Computed values

| crystal | symmetry | case | method | remark | result |
|---|---|---|---|---|---|
| tetragonal AlNi$_{6}$Zr | P4/mmm | (110)-plane biaxial strain: +3%, cell clamped out of plane | MACE-MPA-0 (machine-learned potential) | - | strain energy E$_{s}$ 26.08 meV atom⁻¹; average in-plane stress (tensile positive) 10.60 GPa |
| trigonal BiO$_{6}$TeY | P-31c | - | r2SCAN shifted to the HSE06 gap | - | n(0) 2.09; electronic contribution to the dielectric constant 4.36; refractive index at 589 nm 2.15; optical birefringence (λ → ∞) 0.071; birefringence at 589 nm 0.070; Abbe's number 22 |
| hexagonal AlCr$_{2}$N | P6$_{3}$/mmc | - | r²SCAN | - | volume 12 Å³/atom |
| tetragonal SrCo$_{2}$V$_{2}$O$_{8}$ (strontium cobalt vanadate) | I4$_{1}$cd | T = 300 K | r2SCAN+U | - | κ$_{lat}$ 1.7 W/(m K); lattice thermal conductivity κ$_{pure}$ of isotopically pure material 1.7 W/(m K); phonon thermal conductivity κ$_{ph}$ in grains of size 100 nm 1.5 W/(m K); phononic thermal diffusivity 0.66 mm²/s; constant-volume heat capacity 2.57 MJ/(m³ K); heat-capacity-weighted anharmonic linewidth (% of frequency) 3.2 |
| Cs2NaGeSb2 | Ibam | - | r2SCAN+rVV10 | - | average QTAIM charge of Cs 0.67 e; average QTAIM charge of Na 0.78 e; average QTAIM charge of Ge -0.02 e; average QTAIM charge of Sb -1.05 e |
| pyrite-type palladium pernitride | - | holes | HSE06 with spin–orbit coupling | - | maximum power factor per unit relaxation time (PF/τ) at 300 K 130 ×10¹⁰ W/(m K² s); maximum power factor per unit relaxation time (PF/τ) at 600 K 340 ×10¹⁰ W/(m K² s); maximum power factor per unit relaxation time (PF/τ) at 900 K 460 ×10¹⁰ W/(m K² s) |
| amorphous Ge38As31Te31 | - | - | r2SCAN+rVV10 | a learned potential made the glass; its conductivities tend to be high | k$_{min}$(300 K) in the Cahill-Pohl model 0.34 W/(m K); high-temperature minimum thermal conductivity (Cahill model) 0.35 W/(m K); P-wave velocity V$_{P}$ 2.79 km/s; transverse sound velocity 1.54 km/s |
| monoclinic Mg$_{5}$O$_{6}$Zn | C2/m | point defect O$_{i}$, optimal growth conditions for forming the defect | r2SCAN with HSE06 band edges | further charges may be stable | ΔE$_{f}$(q = +1) with the Fermi energy at the VBM 2.78 eV; ΔE$_{f}$(q = 0) with the Fermi energy at the VBM 3.63 eV; ΔE$_{f}$(q = -1) with the Fermi energy at the VBM 8.07 eV; ΔE$_{f}$(q = -2) with the Fermi energy at the VBM 12.41 eV |